HSE06 run on C12H22N10O8 (P-1, triclinic) finished: calculated E_g = 2.97 eV